Simulation summary

Compound & Symmetry & Functional & Remark & Result \\
\hline
tetragonal Cu2ZnHfS4 & I-42m, no. 121 & r²SCAN & signs depend on the cell's orientation & second-harmonic coefficient (d14) 21.3 pm/V \\
orthorhombic Ba(ClO3)2 & Fdd2, no. 43 & r²SCAN & signs depend on the cell's orientation & second-harmonic coefficient (d33) 0.70 pm/V; second-harmonic coefficient (d32) -0.07 pm/V; second-harmonic coefficient (d31) 0.02 pm/V \\
tetragonal ZnBeGe2N4 & I-4, no. 82 & r²SCAN & signs depend on the cell's orientation & second-harmonic coefficient (d14) -4.64 pm/V; second-harmonic coefficient (d31) 0.30 pm/V \\
hexagonal SrAl12O19 & P63mc, no. 186 & r²SCAN & signs depend on the cell's orientation & second-harmonic coefficient (d33) -0.14 pm/V; second-harmonic coefficient (d31) 0.07 pm/V \\
cubic MgZrIrIn & F-43m, no. 216 & r²SCAN & signs depend on the cell's orientation & second-harmonic coefficient (d14) -29.7 pm/V \\
orthorhombic MgAu2(SO4)4 & Fdd2, no. 43 & r²SCAN & signs depend on the cell's orientation & second-harmonic coefficient (d31) 1.80 pm/V; second-harmonic coefficient (d33) 1.11 pm/V; second-harmonic coefficient (d32) 0.08 pm/V \\
orthorhombic CsNa3P4O12·4H2O & Imm2, no. 44 & r²SCAN & signs depend on the cell's orientation & second-harmonic coefficient (d31) 0.59 pm/V; second-harmonic coefficient (d32) -0.38 pm/V; second-harmonic coefficient (d33) 0.09 pm/V \\
Y2TeO6 & P212121 & r²SCAN & signs depend on the cell's orientation & second-harmonic coefficient (d14) 0.05 pm/V \\
tetragonal Cu4ZrTe4 & I-42m, no. 121 & r²SCAN & signs depend on the cell's orientation & second-harmonic coefficient (d14) -84.8 pm/V \\
stephanite (Ag5SbS4) & - & r²SCAN & signs depend on the cell's orientation & second-harmonic coefficient (d33) -29.9 pm/V; second-harmonic coefficient (d32) -20.9 pm/V; second-harmonic coefficient (d31) -5.59 pm/V \\
half-Heusler HfNiSn & - & r²SCAN & signs depend on the cell's orientation & second-harmonic coefficient (d14) -138 pm/V \\
tetragonal ordered ZnGe0.5Si0.5P2 & I-4, no. 82 & r²SCAN & signs depend on the cell's orientation & second-harmonic coefficient (d14) 67.1 pm/V; second-harmonic coefficient (d31) -7.13 pm/V \\
alpha-Na2S2 & - & r²SCAN & signs depend on the cell's orientation & second-harmonic coefficient (d11) -0.30 pm/V \\
GaPOS3 & P1 & r²SCAN & signs depend on the cell's orientation & second-harmonic coefficient (d14) 11.9 pm/V; second-harmonic coefficient (d22) 10.9 pm/V; second-harmonic coefficient (d23) 6.54 pm/V; second-harmonic coefficient (d32) -6.38 pm/V; second-harmonic coefficient (d12) -4.80 pm/V; second-harmonic coefficient (d31) 4.74 pm/V \\
orthorhombic BaAgP3O9 & P212121, no. 19 & r²SCAN & signs depend on the cell's orientation & second-harmonic coefficient (d14) 0.11 pm/V \\
MgCdO2 & Cm & r²SCAN & signs depend on the cell's orientation & second-harmonic coefficient (d32) -10.7 pm/V; second-harmonic coefficient (d11) 8.75 pm/V; second-harmonic coefficient (d13) -4.07 pm/V; second-harmonic coefficient (d12) -3.01 pm/V; second-harmonic coefficient (d33) -2.99 pm/V; second-harmonic coefficient (d31) 0.57 pm/V \\
orthorhombic BaAg2SnS4 & I222, no. 23 & r²SCAN & signs depend on the cell's orientation & second-harmonic coefficient (d14) -8.73 pm/V \\
orthorhombic Sn2IF3 & C2221, no. 20 & r²SCAN & signs depend on the cell's orientation & second-harmonic coefficient (d14) 0.30 pm/V \\
monoclinic Se2S & P21, no. 4 & r²SCAN & signs depend on the cell's orientation & second-harmonic coefficient (d14) -28.9 pm/V; second-harmonic coefficient (d22) -21.5 pm/V; second-harmonic coefficient (d16) -5.82 pm/V; second-harmonic coefficient (d23) -4.18 pm/V \\
tetragonal ordered Sn0.25Ge0.25Si0.5 & I-42d, no. 122 & r²SCAN & signs depend on the cell's orientation & second-harmonic coefficient (d14) 18.3 pm/V \\
tetragonal Ag3VO4 & I-42m, no. 121 & r²SCAN & signs depend on the cell's orientation & second-harmonic coefficient (d14) -9.80 pm/V \\
BaAg2GeSe2S2 & C2 & r²SCAN & signs depend on the cell's orientation & second-harmonic coefficient (d23) 14.7 pm/V; second-harmonic coefficient (d16) -12.6 pm/V; second-harmonic coefficient (d22) -3.22 pm/V; second-harmonic coefficient (d14) -0.14 pm/V \\
monoclinic Ba8In8O19 & Cm, no. 8 & r²SCAN & signs depend on the cell's orientation & second-harmonic coefficient (d31) 1.81 pm/V; second-harmonic coefficient (d32) -1.26 pm/V; second-harmonic coefficient (d33) 1.14 pm/V; second-harmonic coefficient (d12) -0.73 pm/V; second-harmonic coefficient (d13) 0.47 pm/V; second-harmonic coefficient (d11) -0.38 pm/V \\
orthorhombic GaAsO4 & C2221, no. 20 & r²SCAN & signs depend on the cell's orientation & second-harmonic coefficient (d14) -0.30 pm/V \\